Calculated properties

TlSmTe2 (space group R-3m) by r2SCAN+rVV10 -> volume of the conventional unit cell (hexagonal axes) 420.7 Å³, number of formula units Z 3, volume per atom 35.06 Å³
CsRbSnClI5 (space group Imm2) by DFT-r2SCAN -> unit-cell volume (18 atoms) 784.1 Å³